DFT results

GaAl2N3 (Cm) was studied in PBE+D3, where its unit-cell volume (24 atoms) equals 261.1 Å³. Within DFT-LDA, LiBi8InTe14 (P2/m) is found to have a conventional cell volume of 757.0 Å³, a number of atoms in the cell of 24 and a volume per atom of 31.54 Å³. intermetallic ZrTiZn (I4mm) was studied in PET-OMat-S (machine-learned potential), where its unit-cell volume (6 atoms) equals 110.5 Å³ and its volume per atom equals 18.41 Å³. Within GGA-PBE, SnPbSeTe (P4/mmm) is found to have a unit cell volume (4 atoms) of 126.7 Å³.